Crystal  Space group  Functional  Result
As2 Cd1 Sr2  No. 36  r2SCAN+rVV10  electron mass (along b) 0.13 m_e; electron mass (along c) 0.14 m_e; electron mass (along a) 0.18 m_e
CsGeBr2F  Cm  r2SCAN+rVV10  electron mass (along a) 0.30 m_e; electron mass (along b) 0.33 m_e; electron mass (normal to the ab plane) 6.3 m_e